DFT results

formula & symmetry & method & ratio of the lowest phonon gap's upper edge to its lower (1 if there is no gap) by a learned potential & zero-point energy by a learned potential [meV per atom] & vibrational entropy at 298 K by a learned potential [J/(mol K)] & harmonic heat capacity at 298 K by a learned potential [J/(mol K)] \\
\hline
BaFeH8 & I-4m2 & PET-MAD, harmonic (on a structure that the potential relaxed and DFT didn't) & 1.49 & 168.3 & 128 & 113 \\